Simulation summary

Calculations on Fr2RbTaPo4 (I-42m) with r2SCAN+rVV10 yield a minimum tantalum–polonium bond distance d_min of 2.71 angstrom, a minimum rubidium–polonium bond distance d_min of 3.61 angstrom and a minimum francium–polonium bond distance d_min of 3.84 angstrom.